Q: What does HSE12 give for Ag$_{3}$AuIn$_{8}$ (Ibam, No. 72) (remark: doubtful: it includes the strain energy of another functional's geometry)?
A: The energy relative to the ordered P422 structure is -1.248 meV per atom.